MnCoAs (P-62m) by r²SCAN -> interband ε2 (3 eV) 12, interband ε2 (5 eV) 9.1
Ca<sub>2</sub>Au<sub>3</sub>Zn (Cm) by r²SCAN -> interband ε2 (3 eV) 6.8, interband ε2 (5 eV) 5.5
HfTiFeIr (F-43m) by r²SCAN -> interband ε2 (0.5 eV) 48, interband ε2 (0.75 eV) 36, interband ε2 (1 eV) 37, interband ε2 (1.25 eV) 36, interband ε2 (1.5 eV) 30, interband ε2 (2 eV) 24
Ag<sub>4</sub>In (Fdd2) by r²SCAN -> interband ε2 (3 eV) 6.2, interband ε2 (5 eV) 3.0
Sr<sub>2</sub>Ni<sub>12</sub>P<sub>7</sub> (P-6) by r²SCAN -> interband ε2 (0.5 eV) 77, interband ε2 (0.75 eV) 46, interband ε2 (1 eV) 40, interband ε2 (1.25 eV) 29, interband ε2 (1.5 eV) 20, interband ε2 (2 eV) 15
Sr2Ca6P (Fm-3m) by r²SCAN -> interband ε2 (3 eV) 3.0, interband ε2 (5 eV) 2.6
LaMg<sub>2</sub>Al (Cmcm) by r²SCAN -> interband ε2 (3 eV) 7.8, interband ε2 (5 eV) 5.3
Mg<sub>12</sub>In<sub>3</sub>Sn (P4/mmm) by r²SCAN -> interband ε2 (3 eV) 7.9, interband ε2 (5 eV) 1.2
Hf<sub>2</sub>ZnSi (P2<sub>1</sub>/m) by r²SCAN -> interband ε2 (3 eV) 12, interband ε2 (5 eV) 9.1
Sc3CuAl3Ge2 (P-62m) by r²SCAN -> interband ε2 (0.5 eV) 27, interband ε2 (0.75 eV) 18, interband ε2 (1 eV) 23, interband ε2 (1.25 eV) 29, interband ε2 (1.5 eV) 29, interband ε2 (2 eV) 25
Sc<sub>4</sub>Mg<sub>5</sub>Ni<sub>2</sub> (P2/m) by r²SCAN -> interband ε2 (0.5 eV) 109, interband ε2 (0.75 eV) 64, interband ε2 (1 eV) 37, interband ε2 (1.25 eV) 23, interband ε2 (1.5 eV) 16, interband ε2 (2 eV) 12
MgTiCo₂ (Fm3̄m) by r²SCAN -> interband ε2 (0.5 eV) 54, interband ε2 (0.75 eV) 34, interband ε2 (1 eV) 32, interband ε2 (1.25 eV) 27, interband ε2 (1.5 eV) 26, interband ε2 (2 eV) 22
Sc4RhZn3 (P4/mmm) by r²SCAN -> interband ε2 (0.5 eV) 20, interband ε2 (0.75 eV) 12, interband ε2 (1 eV) 10, interband ε2 (1.25 eV) 16, interband ε2 (1.5 eV) 18, interband ε2 (2 eV) 13
Rh<sub>4</sub>PtIn<sub>5</sub> (P4/mmm) by r²SCAN -> interband ε2 (3 eV) 10, interband ε2 (5 eV) 8.4
ScNiPt<sub>4</sub>Ga<sub>2</sub> (P4/mmm) by r²SCAN -> interband ε2 (0.5 eV) 31, interband ε2 (0.75 eV) 32, interband ε2 (1 eV) 40, interband ε2 (1.25 eV) 38, interband ε2 (1.5 eV) 34, interband ε2 (2 eV) 22
Ni<sub>7</sub>InAs<sub>2</sub> (I4/mmm) by r²SCAN -> interband ε2 (0.5 eV) 54, interband ε2 (0.75 eV) 61, interband ε2 (1 eV) 58, interband ε2 (1.25 eV) 36, interband ε2 (1.5 eV) 25, interband ε2 (2 eV) 17
La<sub>2</sub>MgAu<sub>4</sub>Al<sub>3</sub> (P-4m2) by r²SCAN -> interband ε2 (0.5 eV) 94, interband ε2 (0.75 eV) 41, interband ε2 (1 eV) 30, interband ε2 (1.25 eV) 25, interband ε2 (1.5 eV) 19, interband ε2 (2 eV) 14
IrBe<sub>2</sub> (Cmcm) by r²SCAN -> interband ε2 (0.5 eV) 4.8, interband ε2 (0.75 eV) 5.0, interband ε2 (1 eV) 6.8, interband ε2 (1.25 eV) 11, interband ε2 (1.5 eV) 15, interband ε2 (2 eV) 15
Mg<sub>3</sub>CuAl<sub>3</sub>Si<sub>2</sub> (P-62m) by r²SCAN -> interband ε2 (0.5 eV) 24, interband ε2 (0.75 eV) 17, interband ε2 (1 eV) 12, interband ε2 (1.25 eV) 42, interband ε2 (1.5 eV) 39, interband ε2 (2 eV) 39
LaAg2GaSn (P4/nmm) by r²SCAN -> interband ε2 (3 eV) 11, interband ε2 (5 eV) 6.9
Mg2RuRhAs2 (Ibam) by r²SCAN -> interband ε2 (0.5 eV) 39, interband ε2 (0.75 eV) 25, interband ε2 (1 eV) 21, interband ε2 (1.25 eV) 18, interband ε2 (1.5 eV) 13, interband ε2 (2 eV) 11
Pd<sub>8</sub>Zn<sub>2</sub>Al (C2/m) by r²SCAN -> interband ε2 (0.5 eV) 62, interband ε2 (0.75 eV) 47, interband ε2 (1 eV) 43, interband ε2 (1.25 eV) 34, interband ε2 (1.5 eV) 27, interband ε2 (2 eV) 20
MoCo5 (P-62m) by r²SCAN -> interband ε2 (3 eV) 31, interband ε2 (5 eV) 7.2
Ta<sub>2</sub>Ni<sub>2</sub>Rh (P4/mbm) by r²SCAN -> interband ε2 (3 eV) 25, interband ε2 (5 eV) 12